* HfTe4Cl6 in P-1: r2SCAN+rVV10 electron effective mass m* 1.40 mₑ
* orthorhombic Rb2VO(P2O7) in Pnma, orthorhombic: r2SCAN+U electron effective mass m* 15.00 mₑ